{"compound": "KBiP₂S₆", "space_group": "P2₁, no. 4", "method": "DFT-r2SCAN", "hole Fröhlich coupling constant": 3.96, "hole-polaron binding energy E_b [meV]": 86, "averaged LO-phonon energy E_LO [meV]": 21}
{"compound": "Ag2TeSeS2", "space_group": "Cc", "method": "r2SCAN+rVV10 and r2SCAN", "hole Fröhlich coupling constant": 1.25, "hole-polaron binding energy E_b [meV]": 25, "polaron-renormalised hole mass [m_0]": 1.4, "averaged LO-phonon energy E_LO [meV]": 19}